Computed values

Sc₃GaO₆ (R-3), scandium-site samarium, in the growth limit that most favours this defect by r²SCAN with HSE06 band edges => defect formation energy at the valence band maximum (q = 0) 1.20 eV
Au₁₃Cu₃ (Amm2), neutral copper-on-gold antisite defect (site 1 of 7), periodic cell with 32 atoms by r²SCAN => average outward displacement of the defect's nearest neighbors -0.060 Å, maximum change in position of a host atom 0.191 Å
Cs₅Au₄Br (Immm) by r²SCAN => nearest-neighbour Cs–Au distance 3.63 Å, nearest-neighbour Cs–Br distance 3.64 Å
MgZrPd₂Al₂ (P-3m1) by r²SCAN => unscreened Drude plasma frequency ħω_p 5.16 eV, minimum principal-axis bare plasma energy ħω_p,min 4.88 eV, lowest plasmon energy 14.35 eV, localized surface plasmon resonance quality factor −ε1/ε2 at 633 nm 0.07, solar absorptance αs (opaque) 40 %, light transmittance τv of a 10 nm layer 30 %
BaTmCo4O7 (P1) by r²SCAN+U => electron density-of-states effective mass 9.6 m_0, effective density of states in the conduction band at 300 K 7.4e+20 cm⁻³, splitting between the lowest CB and the next like-spin CB 0.43 eV, energy distance to the bottom of the conduction band of opposite spin 0.01 eV, hole eff. mass 7.1 m_0, hole DOS mass mdh 4.8 m_0
ZnNb₄Te₈ (F-43m) by r²SCAN+rVV10 => band gap pressure coefficient -43.4 meV/GPa, calculated volume deformation potential of the band gap aV 2.54 eV, slope of ln(magnetic moment) vs. ln(volume) 5.59, bulk modulus B 58.5 GPa
Ag₁₅In₄Sb (P4/mmm) by r²SCAN => reflectance (λ = 450 nm) 66 %, reflectance (λ = 550 nm) 77 %, reflectance (λ = 633 nm) 83 %, reflectance (λ = 650 nm) 84 %
Mg₂MnTaO₆ (P1), evaluated at temperature T = 300 K by r²SCAN+U => frequency below which phonons contribute 50% of κL 66 cm⁻¹, frequency below which phonons contribute 90% of κL 199 cm⁻¹